We ran r2SCAN+U on Rb3V3O8 [P-3m1] and found that its net moment per formula unit is 0.00 μB.